Computed values

BaAuGa(001) surface (space group P2₁3, #198), 6.9 Å thick film
functional: DFT-r2SCAN
mean NN distance: 2.737 Å
vertical distance between the film's topmost and bottommost nuclei: 5.250 Å
shortest nearest-neighbor distance: 2.489 Å

Hf₃Pd₂NiGaAl₂, slab model of the (010) surface, ~12 Å slab cut parallel to {10-10} of the hexagonal parent structure, with Au occupying the outermost Pd sites
functional: DFT-HSE06
mean density of states in a window of roughly ±0.2 eV centred on EF: 0.402 states/eV per atom

Fe₄OF₆ (space group C2/c, #15)
functional: r2SCAN+U
B/G: 3.09
P-wave velocity VP: 6.01 km/s
transverse wave speed cT: 2.86 km/s
average sound velocity: 3.21 km/s
Debye temperature θD: 423 K
minimum lattice contribution to the thermal conductivity: 1.3 W m-1 K-1

LiAlTe2 (space group I-42d), (101) surface
functional: DD-RSH-CAM, as a correction to r2SCAN
surface DD-RSH-CAM electron affinity: 2.58 eV
ionisation energy of the most stable surface (DD-RSH-CAM): 6.18 eV

La₂Ni₄AlSi₃(113) surface (space group P4̄m2, #115), NM calculation
functional: DFT-r2SCAN
surface formation energy: 1.47 J/m^2

NbBSe (space group R-3m), sheet, 1 layer
functional: r2SCAN+D3(BJ)
cleavage energy: 0.49 J/m^2

InGa₂ (space group R3̄m, #166)
functional: DFT (LDA)
average volume per atom: 21.9 A^3/atom

Ag₃In₄ (space group P6/mmm, #191)
functional: DFT-r2SCAN
free-carrier plasma frequency: 7.28 eV
RMS Fermi velocity: 10.9 ×10⁵ m/s
ρλ: 10.7 ×10⁻¹⁶ Ω m²
minimum plasma frequency: 6.75 eV
maximum plasma frequency: 8.24 eV
ρλ product along the best axis: 8.63 ×10⁻¹⁶ Ω m²

Ba₂CaB₆O₁₂ (space group R3̄, #148), p-type transport
functional: HSE06 + SOC
S at carrier concentration 1e+18 cm⁻³ and T = 600 K: 763 μV K⁻¹
S at carrier concentration 1e+19 cm⁻³ and T = 600 K: 564 μV K⁻¹
S at carrier concentration 1e+20 cm⁻³ and T = 600 K: 365 μV K⁻¹
S at carrier concentration 1e+21 cm⁻³ and T = 600 K: 162 μV K⁻¹

wurtzite-derived CdGeN₂(100) surface, terminated by N over CdGe
functional: DFT-r2SCAN
surface formation energy: 1.49 J/m^2

Y₈Ge₃AsS₄ (space group R3̄m, #166)
functional: DFT-r2SCAN
bulk resistivity times mean free path along the axis where the product is largest: 42.8 ×10⁻¹⁶ Ω m²

Ca2ScPt7As3 (space group I-4m2)
functional: DFT-r2SCAN
average Bader volume per Ca atom: 13.0 Å^3
average Bader volume per Sc atom: 9.3 Å^3
average Bader volume per Pt atom: 21.3 Å^3
average Bader volume per As atom: 17.7 Å^3

SrCuScTe2S (space group Cmcm), electrons
functional: HSE06 + SOC
(S²σ/τ)_max at T = 300 K: 3.1 ×10¹⁰ W/(m K² s)
(S²σ/τ)_max at T = 600 K: 8.6 ×10¹⁰ W/(m K² s)
(S²σ/τ)_max at T = 900 K: 16 ×10¹⁰ W/(m K² s)

Bi₂Se₃ (space group P3̄m1, #164)
functional: r2SCAN+rVV10 and r2SCAN
electron Fröhlich coupling constant: 0.569
e⁻ polaron binding energy: 11 meV
electron-polaron mass m_pol: 0.18 m0
valence-band Fröhlich constant: 0.885
binding energy E_pol of a hole polaron: 17 meV
m_pol (holes): 0.53 m0

Pb₂GaSbS₅ (space group Cmc2₁, #36)
functional: DFT-r2SCAN
electron occupation of the 6s subshell per lead atom: 1.9
normalized first moment of the occupied Pb 6s projected density of states about the VBM: -6.98 eV
electron occupation of the 6p subshell per lead atom: 1.5
electron occupation of the 4s subshell per gallium atom: 1.0
normalized first moment of the occupied Ga 4s projected density of states about the VBM: -7.66 eV
electron occupation of the 4p subshell per gallium atom: 1.7

ScVSbO₆ (space group C2/c, #15), 121Sb Mössbauer effect
functional: DFT-r2SCAN
isomeric shift of Sb referred to InSb: 7.79 mm/s
Sb quadrupole coupling constant: 3.23 mm/s
main component Vzz of the EFG tensor at Sb: -7.38 ×10²¹ V/m²
EFG asymmetry parameter η at the Sb site: 0.66

Zn2MnTe3 (space group Cc), (33-1) surface, ending in Zn2MnTe3 over Zn2MnTe3
functional: r2SCAN+rVV10
average surface energy of the two slab faces: 0.47 J/m^2
mean tensile surface stress averaged over in-plane directions: 0.3 N/m

B-Ta₂O₅, V_Ta center, growth conditions most conducive to defect formation
functional: r2SCAN with HSE06 band edges
formation energy (charge +1, Fermi level at VBM): 6.04 eV
formation energy (charge 0, Fermi level at VBM): 6.96 eV
formation energy (charge -1, Fermi level at VBM): 8.71 eV
formation energy (charge -2, Fermi level at VBM): 10.91 eV
formation energy (charge -4, Fermi level at VBM): 16.04 eV
formation energy (charge -5, Fermi level at VBM): 17.84 eV

K₅Y₂Si₄O₁₃F (space group P2₁/m, #11), Ba_K center, reduced coordinates (0.3, 0.25, 0.49), position 2e
functional: r2SCAN with HSE06 band edges
remark: further charges may be stable
number of unpaired spins in charge state +1: 0.00
number of unpaired spins in charge state 0: 1

β-Si₃N₄, Mg_Si-C_Si complex
functional: DFT-HSE06
remark: some electrons of C_Si–Mg_Si(-4) may be the host's own; C_Si–Mg_Si(-4) may not be converged
metastable trap level Et − Ev (3−/4−): 4.98 eV
metastable trap depth Ec − Et (3−/4−): 0.80 eV

Ca6La6ScGa6Al6Hf6SbO48 (space group P1), (11-1) surface
functional: DFT-r2SCAN
surface formation energy: 1.39 J/m^2

Sr₁₁Ir₄O₂₄ (space group I4₁/a, #88), 300 K
functional: DFT-r2SCAN
phonon frequency below which 50% of the heat is carried for a grain size of 100 nm: 35 cm-1
phonon frequency below which 90% of the heat is carried for a grain size of 100 nm: 166 cm-1

ScTaO4 (space group Pnc2), interstitial H, in the growth that favours it most
functional: r2SCAN with HSE06 band edges
remark: further charges may be stable
formation energy (charge +1, Fermi level at VBM): -2.34 eV
formation energy (charge -1, Fermi level at VBM): 6.85 eV

Na₂PaU₂Se₆ (space group C2/m, #12)
functional: DFT-HSE06
calculated smallest direct gap: 0.85 eV

C₆H₆N₄Ni (space group Pbcn, #60)
functional: r2SCAN+rVV10
electron occupation of the 1s subshell per hydrogen atom: 0.7
normalized first moment of the occupied H 1s projected density of states about the VBM: -7.18 eV

half-Heusler YPdSb
functional: r2SCAN + SOC
remark: The undoped crystal's own electrons and holes change the coefficient by 10 μV/K or more up to 10¹⁸ per cm³ at 300 K, up to 10¹⁹ at 600 K and up to 10²⁰ at 900 K, and the second set's often at heavier doping and lower temperature too. Those values hang on the gap, and on giving electrons and holes the same relaxation time. HSE06 gives these bands a gap of 0.34 eV
undoped Seebeck coefficient at 300 K: 122 μV K⁻¹
undoped Seebeck coefficient at 600 K: 43 μV K⁻¹
undoped Seebeck coefficient at 900 K: 20 μV K⁻¹

Tl₆PbI₈ (space group Fm3̄m, #225)
functional: r2SCANh
total magnetic moment per atom: 0.00 μ_B/atom

LaCoB (space group P4/nmm)
functional: r2SCAN+rVV10
avg. Bader charge (La): 0.99 e
avg. Bader charge (Co): -0.18 e
avg. Bader charge (B): -0.81 e

C₁₄H₃₂MgN₁₀O₁₆ (space group P1̄, #2)
functional: r2SCAN+rVV10
average Bader volume per Mg atom: 4.6 Å^3
average Bader volume per C atom: 6.4 Å^3
average Bader volume per O atom: 17.2 Å^3
average Bader volume per N atom: 13.7 Å^3
average Bader volume per H atom: 3.2 Å^3

FrAmSe₂ (space group R3̄m, #166)
functional: r2SCAN+rVV10
E_f: -1.73 eV/atom

C11H15NO5 (space group P-1)
functional: r2SCAN+rVV10
electron effective mass me* (6° off the b-axis): 4.9 m0
me* at 2° from a: 49 m0

PtOF2 (space group Pca21)
functional: r2SCAN and r2SCAN+rVV10
optical dielectric constant: 5.63
ionic dielectric constant: 1.38
refractive index: 2.37
Δn: 0.577
sub-bandgap reflectance: 0.166
electronic dipole polarizability: 6.55 Å³ per formula unit